First-principles data

| crystal | symmetry | method | remark | magnetic moment [μB per formula unit] |
|---|---|---|---|---|
| tetragonal Co6TaTi | P4/mmm | LDA | doubtful | 0.00 |
| tetragonal HfO2 | P4_2/m | r²SCAN | - | 0.00 |
| trigonal BaFe2O3S | P-31m | GGA-PBE | - | 0.00 |
| orthorhombic AsCsHfO5 | Pna2_1 | r²SCAN | - | 0.00 |
| monoclinic Mo3Na2O16Te3 | C2 | r²SCAN | - | 0.00 |
| tetragonal MoO6Sn2 | P4_2/mnm | r²SCAN+U | - | 0.00 |
| orthorhombic Mn3O8Ti3 | Imm2 | r²SCAN+U | - | 0.00 |
| monoclinic Ac2O2Se | P2_1/m | GGA-PBE | - | 0.00 |
| orthorhombic PSTi | Immm | GGA-PBE | - | 0.00 |
| tetragonal Br2CeLaO2 | P4mm | r²SCAN+rVV10 | - | 0.00 |
| orthorhombic LaMo2N6Y | Pbcn | r²SCAN | - | 0.00 |
| monoclinic Ca2CuIrO6 | P2_1/c | r²SCAN | - | 0.00 |
| hexagonal CsLuS2 | P6_3/mmc | HSE | - | 0.00 |
| trigonal Ba3O9Pu2Zn | P-3m1 | r²SCAN | - | 0.00 |
| LiSr6La2V3O16 | C2/m | r²SCAN+U | the magnetic order is undecided | 2.00 |
| hexagonal BCSc | P-6m2 | GGA-PBEsol | - | 0.00 |
| cubic AlCo2Mn | Fm-3m | r²SCAN | - | 4.09 |
| Cd2ScSbO6 | R3 | HSE | - | 0.00 |
| Y2BiNpO8 | Cmmm | r²SCAN | - | 0.00 |
| HgZnSb2 | P21/c | r²SCAN | - | 0.00 |
| cubic AlMnNiTi | F-43m | r²SCAN | - | 0.00 |
| rhombohedral BeCu4Lu | R3m | r²SCAN | - | 0.00 |
| tetragonal BrCsF | I4/mmm | r²SCAN | - | 0.00 |
| KBeHCl2 | Pnma | r²SCAN | - | 0.00 |